Simulation summary

Compound	Symmetry	Theory	Result
GaHfN₂	C2/m	DFT (r2SCAN)	unit-cell volume 1225 Å³; number of atoms in the cell 96
B2 MgAg	Pm-3m	DFT (r2SCAN)	unit-cell volume 35.90 Å³; number of atoms in the cell 2; volume per atom 17.95 Å³
SrSc₄O₆	Cmcm	DFT (r2SCAN)	unit-cell volume 530.2 Å³; number of atoms in the cell 44
Nb₃Pd₄C₃	P4/nmm	DFT (r2SCAN)	unit-cell volume 261.2 Å³; number of formula units Z 2
MgBeHg₄S₆	Cm	DFT (r2SCAN)	unit-cell volume (Z = 2) 553.1 Å³
In₃GaAsSb₃	R3m	BEEF-vdW	unit-cell volume (hexagonal axes, 24 atoms) 814.3 Å³
BiInO₂	Cmcm	r²SCAN+rVV10	unit-cell volume (16 atoms) 278.4 Å³
CaPb2SnTe4	P2/m	hybrid DFT (HSE06)	unit-cell volume 268.8 Å³; number of atoms in the cell 8
Ba₃ReO₅Cl₂	Cmcm	DFT (r2SCAN)	unit-cell volume (Z = 4) 931.5 Å³
lanthanum lutetium oxide (LaLuO₃)	P3m1	DFT (PBE)	unit-cell volume (15 atoms) 222.9 Å³; volume per atom 14.86 Å³
Ca4SiI2Br2	P-42m	DFT (PBE)	unit-cell volume (9 atoms) 355.3 Å³; volume per atom 39.48 Å³
PbGeSi₂O₈	Pm	DFT (PBE)	unit-cell volume (12 atoms) 119.6 Å³